Computed values

crystal & symmetry & case & method & remark & result & experiment \\
\hline
AgCu2PdCl6 & R-3 & - & HSE06 & - & sizes of the largest moments within atomic spheres (Pd) 0.93 μB; sizes of the largest moments within atomic spheres (Cu) 0.10 μB & - \\
rhombohedral Mg$_2$NCl & No. 166 & (0001) slab & r²SCAN+rVV10 & - & surface ionization energy 5.84 eV & - \\
tetragonal SrScHfPt$_2$ & No. 119 & (100) slab, 4.5 Å thick layer & HSE06 & - & density of states within about 0.2 eV of the Fermi level 0.719 states/eV per atom & - \\
monoclinic CaCuP$_4$O$_{12}$ & No. 15 & - & r²SCAN shifted to the HSE06 gap & - & refractive index at long wavelengths 1.58; electronic permittivity 2.48; refractive index at 589 nm 1.59; birefringence at long wavelengths 0.053; birefringence at 589 nm 0.060; Abbe number 61 & - \\
Ca(HF2)2 & Fddd & at 300 K & r2SCAN & - & cubic forces at classical thermal displacements percent of harmonic 24; tunnelling percent of conductivity 25 & - \\
Ba2GdNbO6 & I4/m & - & r2SCAN & - & mean spins with what they induce (Gd) 7 μB & - \\
Tb3ReO7 & Amm2 & - & r2SCAN & 4f levels left out & energy above hull 32 meV/atom; density 8.94 g/cm³; net moment without 4f moments 0.00 μB per formula unit & - \\
monoclinic La$_2$Se$_3$ & No. 11 & - & r2SCAN & - & r2SCAN gap without the coupling 1.09 eV & La2Se3 (I-43d): band gap = 2.3 eV \\
monoclinic SrMg$_3$Ge$_2$ & No. 12 & - & r2SCAN & metallic, and in good metals electrons carry most of the heat & bulk over shear modulus 1.48; longitudinal sound speed 5.04 km/s; transverse sound speed 3.00 km/s; mean sound speed 3.32 km/s; Debye temperature 347 K; minimum lattice thermal conductivity 0.75 W/(m K) & - \\
rhombohedral BaTiO3 & R3m & interstitial Fe & r²SCAN with HSE06 band edges & - & transition level below conduction band (+4/+3) 3.07 eV; transition level above valence band (+3/+2) 2.49 eV; transition level below conduction band (+3/+2) 1.47 eV; transition level above valence band (+2/+1) 3.07 eV; transition level below conduction band (+2/+1) 0.89 eV & - \\
triclinic Cs$_2$La$_4$Th$_2$Ge$_5$Se$_7$ & No. 1 & - & PBEsol & - & formation energy -1.29 eV per atom & - \\
orthorhombic BaSnS$_3$ & No. 62 & temperature: 900, bands: hse06, carriers: holes, doping: 19 & r²SCAN's bands fitted to HSE06's (with spin-orbit coupling) & - & band gap of the bands used, in HSE06 with spin-orbit coupling 1.71 eV & - \\
tetragonal VNi$_{12}$Al$_3$ & No. 123 & - & r²SCAN+SOC & - & spin magnetisation 0.12 T & - \\
tetragonal CoNi$_2$Rh & No. 139 & - & r2SCAN & - & net magnetic moment 1.14 μB per atom & - \\
NaGaCr2O8 & C2/m & - & r2SCAN & - & field gradient Vzz (Na) -0.76 ×10²¹ V/m²; field gradient's asymmetry (Na) 0.85; quadrupole coupling size (Na) 1.92 MHz; highest NQR line (Na) 1.07 MHz; field gradient Vzz (Ga) 1.02 ×10²¹ V/m²; field gradient's asymmetry (Ga) 0.22 & - \\
tetragonal LuTaO$_4$ & No. 88 & native Lu interstitial, at the allowed chemical potentials that minimize its formation energy & r²SCAN with HSE06 band edges & - & formation energy with Fermi level in mid gap 2.93 eV & - \\